DFT results

NiAs-type beryllium telluride (P63/mmc, No. 194) was studied in AM05, where its conventional cell volume equals 74.78 Å³ and its number of atoms in the cell equals 4.
ZrTiO4 (Pnc2) was studied in DFT-r2SCAN, where its cell volume equals 136.2 Å³, its number of atoms in the cell equals 12 and its volume per atom equals 11.35 Å³.
HfZrTaSe6 (R3, No. 146) was studied in rev-vdW-DF2, where its unit cell volume (hexagonal axes) equals 639.4 Å³, its number of atoms in the cell equals 27 and its volume per atom equals 23.68 Å³.
Mg5CdSe6 (P31m, No. 157) was studied in DFT-PBEsol, where its unit-cell volume (Z = 1) equals 317.7 Å³.
Within DFT-r2SCAN, Pd3Te2 (Ibam, No. 72) is found to have a unit cell volume (20 atoms) of 400.2 Å³.
SrPd2Sn2 (I4/mmm) was studied in TM, where its volume of the unit cell (Z = 2) equals 233.1 Å³.
Within PET-OMAD-S (machine-learned potential), GaAl7N4As4 (R3m) is found to have a cell volume (hexagonal axes) of 764.1 Å³ and a number of atoms in the cell of 48.
lanthanum scandium oxide (R-3, No. 148) was studied in DFT-PBEsol, where its unit cell volume (hexagonal axes, 30 atoms) equals 421.7 Å³ and its volume per atom equals 14.06 Å³.
KLaMnWO6 (P21/m) was studied in r2SCAN+rVV10, where its volume of the conventional unit cell equals 255.4 Å³ and its number of atoms in the cell equals 20.
LiFeP2S6 (C2) was studied in r2SCAN+rVV10, where its volume of the conventional unit cell equals 397.6 Å³, its number of formula units Z equals 2 and its volume per atom equals 19.88 Å³.
Within PBE+D3(BJ), InGaSe2 (P-6m2) is found to have a unit cell volume of 215.4 Å³ and a number of formula units Z of 2.
MoSSe (P-3m1) was studied in PET-MAD-S 1.6+D3(BJ) (machine-learned potential), where its conventional cell volume equals 230.2 Å³ and its number of atoms in the cell equals 12.